Calculated properties

Crystal	Symmetry	Functional	Result
Ca3In2Sb4	Pnnm	r2SCAN+rVV10 shifted to the HSE06 gap	refractive index at long wavelengths 3.62; electronic permittivity 13.1; refractive index at 589 nm 4.48; birefringence at long wavelengths 0.240; birefringence at 589 nm 0.395; onset of direct absorption at 1 per μm 0.62 eV
SrErF5 (strontium erbium fluoride)	C2/c, No. 15	r2SCAN shifted to the HSE06 gap	refractive index at long wavelengths 1.52; electronic permittivity 2.31; refractive index at 589 nm 1.53; birefringence at long wavelengths 0.020; birefringence at 589 nm 0.020; Abbe number 110